Q: What does r2SCAN give for VCr4Sb5 [P63/mmc]?
A: The theoretical density is 6.89 g/cm^3, the signed distance to the hull of all other phases (positive above) is -5 meV per atom, the cohesive energy is 3.31 eV per atom and the DOS at EF is 0.28 per eV per atom.